DFT results

With r²SCAN + spin-orbit coupling, we obtain for holes in BiMgO3 (Pnma) (remark: The undoped crystal's own electrons and holes change the coefficient by 10 μV/K or more up to 10²¹ per cm³ at 300 K, up to 10²¹ at 600 K and up to 10²¹ at 900 K, and the second set's often at heavier doping and lower temperature too. Those values hang on the overlap, and on giving electrons and holes the same relaxation time. r2SCAN can close a real gap. HSE06 gives these bands no gap) a highest power factor over relaxation time (300 K) of 6.1 ×10¹⁰ W/(m K² s), a highest power factor over relaxation time (600 K) of 1.9 ×10¹⁰ W/(m K² s) and a highest power factor over relaxation time (900 K) of 0.45 ×10¹⁰ W/(m K² s).